InZn2Hf3 in #123; r²SCAN+rVV10; unit-cell volume: 111.9 Å³; number of formula units Z: 1
SnPtCd in #216; rVV10; unit cell volume (12 atoms): 278.1 Å³
ordered Hf0.5Zr0.5O2 in #119; r²SCAN; unit cell volume (12 atoms): 169.1 Å³; volume per atom: 14.10 Å³
ZnRh2Zr in #225; HSEsol+SOC; unit cell volume (Z = 4): 238.2 Å³